{"formula": "Al1 Ge3 Ir4 Sr2", "sg": "P-4m2", "xc": "r2SCAN", "N(EF) including spin-orbit coupling [per eV per atom]": 0.40}
{"formula": "Fe3NiIr4", "sg": "I4/mmm", "xc": "r2SCAN", "N(EF) including spin-orbit coupling [per eV per atom]": 0.54, "cohesive energy with SOC [eV atom⁻¹]": 5.62}